Calculated properties

At the HSE06 + SOC level, electron transport in TaS5 in P2_1/m shows a S (900 K, doping 1e+18 cm⁻³) of -15 uV/K, a S (900 K, doping 1e+19 cm⁻³) of -15 uV/K, a S (900 K, doping 1e+20 cm⁻³) of -15 uV/K and a S (900 K, doping 1e+21 cm⁻³) of -9 uV/K.